Computed values

crystal & symmetry & case & method & remark & Seebeck coefficient α for a doping density of 1e+18/cm³ at 300 K [μV/K] & Seebeck coefficient α for a doping density of 1e+19/cm³ at 300 K [μV/K] & Seebeck coefficient α for a doping density of 1e+20/cm³ at 300 K [μV/K] & Seebeck coefficient α for a doping density of 1e+21/cm³ at 300 K [μV/K] \\
\hline
sulfur(VI) oxide (SO₃) & P2₁/c, no. 14 & hole transport & HSE06 + spin-orbit coupling & - & 682 & 484 & 290 & 119 \\
C6H6AgBF4N4 & Pc & holes & HSE06 + spin-orbit coupling & - & 616 & 418 & 220 & 46 \\
praseodymium oxide iodide (PrOI) & P4/nmm, no. 129 & hole transport & r2SCAN + spin-orbit coupling & - & 560 & 366 & 195 & 64 \\
Sr5Ta4O15 & P-3m1 & electrons & HSE06 + spin-orbit coupling & - & -516 & -320 & -142 & -62 \\
Ca₆TiO₈ & Fm3̄m, no. 225 & hole transport & HSE06 + spin-orbit coupling & - & 706 & 509 & 316 & 151 \\
ScSbSe₃ & R3m, no. 160 & electrons as charge carriers & r2SCAN + spin-orbit coupling & The undoped crystal's own electrons and holes change the coefficient by 10 μV/K or more up to 10¹⁸ per cm³ at 900 K, and the second set's often at heavier doping and lower temperature too. Those values hang on the gap, and on giving electrons and holes the same relaxation time. r2SCAN usually makes a gap too narrow. HSE06 gives these bands a gap of 0.98 eV & -444 & -249 & -97 & -61 \\
Sr₂Bi₂O₂Se₃ & C2/m, no. 12 & electrons as charge carriers & HSE06 + spin-orbit coupling & - & -554 & -356 & -165 & -23 \\
Bi2(SO4)3 & R-3 & electrons & r2SCAN + spin-orbit coupling & - & -657 & -458 & -261 & -63 \\